First-principles data

crystal, space group, theory, g(EF) [per eV per atom]
Sr2Ir2Ga2B, C2/m, r2SCAN meta-GGA, 0.44